Q: What does PET-MAD-S 1.6 (machine-learned potential) give for hafnium oxide in #29?
A: The cell volume V is 133.7 Å³, the number of formula units Z is 4 and the volume per atom is 11.14 Å³.

Q: What does r2SCAN meta-GGA give for BaYPt₂ in #59?
A: The cell volume V is 208.7 Å³ and the number of atoms in the cell is 8.

Task: estimate the r²SCAN+rVV10 result for Cd₄TeSeS₂ in #121.
Answer: cell volume V 449.0 Å³ and number of formula units Z 2

Task: estimate the r2SCAN meta-GGA result for Y₄Mg₃Ga in #123.
Answer: cell volume V 210.5 Å³ and number of formula units Z 1

Task: estimate the rVV10 result for HfZrPt2S8 in C2/m.
Answer: cell volume V 507.0 Å³ and number of formula units Z 2

Task: estimate the r2SCAN meta-GGA result for Rb2LiNiH6 in P-3m1.
Answer: cell volume V (Z = 1) 142.1 Å³

Task: estimate the SevenNet-l3i5 (machine-learned potential) result for Al3GaO6 in R3.
Answer: cell volume V (hexagonal axes) 271.9 Å³ and number of formula units Z 3

Q: What does r²SCAN+U give for Ca₃Ti₅O₁₂ in #167?
A: The cell volume V (hexagonal axes, Z = 12) is 2990 Å³ and the volume per atom is 12.46 Å³.